First-principles data

Compound & Symmetry & System & Method & Remark & Tunnelling current at a reverse bias of 0.3 V [log₁₀ of A/cm²] & Peak forward tunnelling current [log₁₀ of A/cm²] \\
\hline
AlSiP & P3m1 & donors: 5, acceptors: 5, bias: 0.3 & Kwant, on bands from HSE06 with spin-orbit coupling & or less, for an indirect gap, without phonons & -6 & -6 \\